Computed values

* Co₃Ni (#59): PBEsol+DMFT Sommerfeld coefficient γ 73.60 mJ/(mol K²)
* Gd₂Rh₃Al (#166), at 7.5 GPa: PBEsol+DMFT Sommerfeld coefficient γ 5.598 mJ/(mol K²)